DFT results

Cl4Hf (#13)
functional: r2SCAN meta-GGA
net magnetic moment: 0.00 μB/atom

CoMn3 (#139)
functional: r2SCAN meta-GGA
net magnetic moment: 1.22 μB/atom

Cs2CdZnAu2Te4 (C222)
functional: r2SCANh
net magnetic moment: 0.00 μB/atom

CdO4Pu (#65)
functional: r2SCAN+U
net magnetic moment: 0.00 μB/atom